crystal & space group & functional & result \\
\hline
BaRhGa4 intermetallic & Pmma, No. 51 & r2SCAN & number of electrons in occupied 5p states per Ba atom 5.9; mean energy of the filled barium 5p states measured from the Fermi level -13.63 eV; number of electrons in occupied 4d states per Rh atom 8.4; mean energy of the filled rhodium 4d states measured from the Fermi level -2.94 eV; number of electrons in occupied 4s states per Ga atom 1.2; mean energy of the filled gallium 4s states measured from the Fermi level -6.07 eV \\
copper magnesium iron fluoride CuMgFeF6 & P4_2nm, No. 102 & r2SCAN+U & heat of formation -2.73 eV per atom \\